compound  symmetry  theory  result
SnBi2PbO6  R3  GGA-PBEsol  volume of the conventional unit cell (hexagonal axes, Z = 6) 948.2 Å³
hexagonal InBi2  P6/mmm, #191  r2SCAN+rVV10  volume of the conventional unit cell 92.15 Å³; number of atoms in the cell 3
ScTaO4  C2/m  r2SCAN+D3(BJ)-ATM  volume of the conventional unit cell (Z = 4) 326.4 Å³
hexagonal Y2HTe  P6_3mc, #186  r2SCAN+rVV10  volume of the conventional unit cell 185.4 Å³; number of formula units Z 2
orthorhombic Ca23CuF48  Cmmm, #65  HSE  volume of the conventional unit cell (144 atoms) 1951 Å³; volume per atom 13.55 Å³
orthorhombic In3As2Sb  Immm, #71  GGA-PBEsol  volume of the conventional unit cell 290.5 Å³; number of formula units Z 2
CSi3  Cmcm  PET-OMat-S (machine-learned potential)  volume of the conventional unit cell (Z = 4) 240.5 Å³
InAl4P2As3  Imm2  SCAN  volume of the conventional unit cell (20 atoms) 454.1 Å³